Calculated properties

| crystal | space group | case | functional | remark | result |
|---|---|---|---|---|---|
| Ba2V3O9 | P21, monoclinic | potassium-on-barium substitution (K(Ba)) (10-fold site), 1 out of 4 | HISS | doubtful | calculated maximum gap around the Fermi energy 3.156 eV |
| Cs2PtCl4F2 | I4/mmm, tetragonal | - | r2SCAN+rVV10 | - | mean Bader effective charge Q_B of Cs 0.89 e; mean Bader effective charge Q_B of Pt 1.38 e; mean Bader effective charge Q_B of Cl -0.47 e; mean Bader effective charge Q_B of F -0.64 e |
| Ti2Bi | I4/mmm, tetragonal | - | GGA-PBEsol | - | average DOS within approximately ±0.2 eV of the Fermi level 1.217 states/eV per atom |
| ZrRu6P4 | P-6m2 | - | HSE06 hybrid DFT | - | average DOS within approximately ±0.4 eV of the Fermi level 0.265 states/eV per atom |
| gallium mononitride (GaN) | - | diffusion of interstitial lanthanum, wurtzite, charge state +3 | RPA+ on HSE06's orbitals | In r2SCAN a form with the displaced host atom further from the guest, or the host further rearranged, lies up to 0.8 eV below the lowest compact form; In earlier runs, with structures that HSE06 relaxed itself, its barrier was 0.84 eV, so r2SCAN's may not suit this or the later methods; this method missed its lab check | E_mig (within the (0 0 1) plane) 0.87 eV |
| IrSbP | P21/c, monoclinic | selenium-on-phosphorus substitution (Se(P)), under the most favorable growth conditions for the defect | r2SCAN with HSE06 band edges | further charges may be stable | formation energy (E_F = E_g/2) 0.71 eV |
| 56Bi2O3·44Ta2O5 glass | - | - | r2SCAN+rVV10 | a learned potential made the glass | isochoric specific heat capacity from harmonic phonons at 500 K 0.292 J/(g K); isochoric specific heat capacity from harmonic phonons at 600 K 0.301 J/(g K) |
| La4N2Te2S | C2/m, monoclinic | - | r2SCAN + SOC | The undoped crystal's own electrons and holes change the coefficient by 10 μV/K or more up to 10¹⁹ per cm³ at 900 K, and the second set's often at heavier doping and lower temperature too. Those values hang on the gap, and on giving electrons and holes the same relaxation time. r2SCAN usually makes a gap too narrow. HSE06 gives these bands a gap of 1.10 eV | intrinsic Seebeck coefficient along the direction of highest electrical conductivity at 600 K -633 uV/K; intrinsic Seebeck coefficient along the direction of highest electrical conductivity at 900 K -412 uV/K; Seebeck coefficient α without doping (second most conductive axis, T = 600 K) 768 uV/K; Seebeck coefficient α without doping (second most conductive axis, T = 900 K) 559 uV/K; Seebeck coeff. (intrinsic, 3rd most conductive direction, 600 K) 40 uV/K; Seebeck coeff. (intrinsic, 3rd most conductive direction, 900 K) 40 uV/K |
| beryllium monosulfide (BeS) | P63mc, hexagonal | - | r2SCAN meta-GGA | - | ν of the strongest IR band 564 cm-1; integrated intensity of the strongest infrared absorption band 762 km/mol; total IR intensity 1153 km/mol; highest polar LO phonon frequency 674 cm-1 |
| YIn2GaN4 | P-42m, tetragonal | - | HSE06 hybrid DFT | - | minimum optical phonon frequency ω_min at the Γ point (imaginary modes negative) 127.6 cm-1 |
| YGeSbO5 | Pbca | - | r2SCAN + SOC | - | spin splitting ΔE_VB 0.00 meV; coefficient α of the SOC-induced valence-band spin splitting 0.00 eV Å; CB spin splitting 0.00 meV; conduction-band spin-splitting coefficient α 0.00 eV Å |
| Tl3MgIn3Br8 | R-3m, rhombohedral | - | r2SCAN+rVV10 | - | electric field gradient (EFG) V_zz at indium nuclei 2.80 ×10²¹ V/m²; electric field gradient asymmetry η at the indium nucleus 0.36; In NQCC (absolute value) 52.4 MHz; highest pure quadrupole resonance frequency of indium 8.63 MHz |
| Li2MgIr3Ni3Ga3 | Imm2, orthorhombic | - | r2SCAN meta-GGA | - | formation enthalpy -0.40 eV atom⁻¹ |
| CaBi4O9 (111) surface | P2/c, monoclinic | - | r2SCAN meta-GGA | - | surface ionization energy 6.60 eV |
| chalcopyrite zinc tin nitride | - | temperature: 300 | HSE06 hybrid DFT | - | lattice contribution to the thermal conductivity at 300 K, maximum over all directions (Boltzmann transport, HSE06) 52.52 W/m·K; orientation-averaged phonon thermal conductivity at 300 K excluding phonon-isotope scattering (BTE with the HSE06 hybrid functional) 54.88 W/m·K; four-phonon scattering fraction for heat-carrying phonons at 300 K (BTE, HSE06) 4.8 %; κ-weighted median phonon MFP (HSE06, BTE, 300 K) 176.5 nm; HSE06 lattice thermal conductivity in the a direction at 300 K from the phonon BTE 44.57 W/m·K; κ_ph,b (300 K, HSE06 BTE) 44.57 W/m·K |
| CsNaGe2Cl6 | C2/c, monoclinic | - | r2SCAN+rVV10 | - | energy above the hull (EAH) 48 meV/atom; cohesion energy 3.26 eV atom⁻¹; density ρ 2.83 g/cm3 |